| Crystal | Space group | Theory | Remark | E_form [eV/atom] |
|---|---|---|---|---|
| Pb4SSe2Te | R3m, #160 | rev-vdW-DF2 | - | -0.35 |
| CaCu6Ga12 | R-3m, #166 | r2SCAN | - | -0.07 |
| In2AlGa3As4Sb2 | Cm, #8 | HSE06 | - | -0.31 |
| KAu3Cd2 | Cmcm, #63 | r2SCAN | - | -0.29 |
| Mg5Rh4Ga2 | P-1, #2 | optB86b-vdW | doubtful: it includes the strain energy of another functional's geometry | -0.50 |
| LuAlCl6 | C2, #5 | optB88-vdW | - | -2.18 |
| AgZn3ScSe5 | P3m1, #156 | r2SCAN+rVV10 | - | -0.99 |
| antiperovskite Ba3SnO | - | r2SCAN+rVV10 | - | -1.67 |
| LuBiO4 | P2/c, #13 | PBEsol | - | -2.09 |
| tungsten difluoride dioxide (WO2F2) | Cmcm, #63 | r2SCAN+rVV10 | - | -2.64 |
| Pr2Te4O11 | C2/c | r2SCAN, corrected for spin-orbit coupling | - | -1.93 |
| TaV2W3Mo6 | Cmmm, #65 | r2SCAN | - | -0.07 |
| nickel rhodite (NiRh2O4) | Imma, #74 | r2SCAN+U | - | -1.01 |
| Sr2ScSbO6 | I4/m, #87 | r2SCAN | - | -2.96 |
| Pt2CoNiGe2 | P-4m2 | HSE06 | doubtful: it includes the strain energy of another functional's geometry | -0.32 |
| Y5SeP4 | R-3m, #166 | r2SCAN | - | -1.98 |